First-principles data

At the r²SCAN level, P migration by the vacancy mechanism in GaN [P63mc] (wurtzite, on N's site, paired with a vacancy of N, charge +1) shows a migration barrier (in all three dimensions) of 4.38 eV and a top of the highest hop in which the guest moves of 3.71 eV.
According to RPA+ on r²SCAN's orbitals, migration of the nickel interstitial in garnet Y$_3$Al$_5$O$_{12}$ (q = +2, unpaired electrons: 2) (remark: this method missed its lab check) has a migration barrier (in all three dimensions) of 0.84 eV.
At the HSE06 on a learned potential's paths level, barium vacancy migration in orthorhombic Ba$_2$In$_2$O$_5$ (ion charge: 2, path: the easiest) shows a migration barrier of 1.58 eV.
At the HSE level, oxygen vacancy migration in rhombohedral LiTaO$_3$ (q = +2) (remark: not checked against measurements) shows a migration barrier (one hop, over the shortest distance, 2.72 Å) of 0.89 eV.